Calculated properties

r²SCAN+rVV10 predicts that the cubic SiGe (110)/cubic CuCl (110) heterojunction (remark: this method missed its lab check) has an Ev(film) - Ev(substrate) of 0.29 eV and an Ec(film) - Ec(substrate) of 0.08 eV.

r2SCAN meta-GGA gives LuCuO3 (space group Pnma) a compression modulus of 152 GPa.

r2SCAN meta-GGA predicts that As1 S2 Sc3 (space group C2/m) has a mass density of 4.06 g/cm^3, an E_compound − E_competing phases of 8 meV atom⁻¹ and a density of states at the Fermi energy of 0.43 per eV per atom.

DFT (PBEsol) predicts that Cu1 Fe1 Sb1 (space group P4/nmm) has a 300 K current-weighted mean free path of conduction electrons of 9.5 nm and a current polarization (j_maj − j_min)/(j_maj + j_min) of 73 %.